Calculated properties

PBE gives Si(CN2)2 (silicon dicarbodiimide) [Pn-3m] a net magnetic moment μ of 0.0 Bohr magnetons per atom.
r²SCAN gives arsenopyrite-type FeAsSe a net magnetic moment μ of 0.0 Bohr magnetons per atom.
PBE predicts that RuBe12 [I4/mmm] has a net magnetic moment μ of 0.0 Bohr magnetons per atom.
r2SCAN+U+rVV10 gives MoReCl7 [P21/c] a net magnetic moment μ of 0.7 Bohr magnetons per atom.
PBE gives RbCuTe [P63/mmc] a net magnetic moment μ of 0.0 Bohr magnetons per atom.
r2SCAN+rVV10 gives MgCdSe2 [R3m] a net magnetic moment μ of 0.0 Bohr magnetons per atom.
PBE gives RhPt2 [Pnma] a net magnetic moment μ of 0.0 Bohr magnetons per atom.
r2SCAN+rVV10 gives MgMnSn [P4/nmm] a net magnetic moment μ of 0.0 Bohr magnetons per atom.
r²SCAN gives NaBiS2 (sodium bismuth sulfide) [R-3m] a net magnetic moment μ of 0.0 Bohr magnetons per atom.
r²SCAN predicts that CsPaO3 [P63/mmc] has a net magnetic moment μ of 0.0 Bohr magnetons per atom.
r2SCAN+U gives Ba5LaNi2O10 [Fmm2] (remark: the magnetic order is undecided) a net magnetic moment μ of 0.0 Bohr magnetons per atom.
r2SCAN+rVV10 gives Na5LiBi2 [P-4m2] a net magnetic moment μ of 0.0 Bohr magnetons per atom.
r²SCAN predicts that Li5Si3B5O16 [P-4] has a net magnetic moment μ of 0.0 Bohr magnetons per atom.
r2SCAN+rVV10 gives CsBe4AsP2 [P4/mmm] a net magnetic moment μ of 0.0 Bohr magnetons per atom.
r²SCAN gives CaZnB2 [R3m] a net magnetic moment μ of 0.0 Bohr magnetons per atom.
r²SCAN predicts that MgNi3B2 [P6222] has a net magnetic moment μ of 0.0 Bohr magnetons per atom.